Calculated properties

r²SCAN+rVV10 gives tetragonal Pt2CaGeSi (#129) a volume of the unit cell of 178.9 Å³ and a number of formula units Z of 2.
optB88-vdW predicts that chalcopyrite GaCuS2 (#122) has a volume of the unit cell of 310.7 Å³ and a number of formula units Z of 4.
r²SCAN predicts that monoclinic InSc2S (#12) has a volume of the unit cell (8 atoms) of 167.0 Å³.
SevenNet-l3i5 (machine-learned potential) predicts that triclinic GaAl2InAs3Sb (#1) has a volume of the unit cell of 429.9 Å³ and a number of formula units Z of 2.
HSE06+D3 predicts that rhombohedral SiP (#166) has a volume of the unit cell (hexagonal axes, Z = 6) of 246.1 Å³.
r²SCAN+rVV10 predicts that SrHfAs2 (R3m) has a volume of the unit cell (hexagonal axes) of 295.6 Å³, a number of formula units Z of 3 and a volume per atom of 24.63 Å³.
GGA-PBEsol gives Al3GaP4 (P-43m) a volume of the unit cell (8 atoms) of 163.1 Å³.
AM05 predicts that rhombohedral GaNiLa2 (#160) has a volume of the unit cell (hexagonal axes, Z = 3) of 277.8 Å³.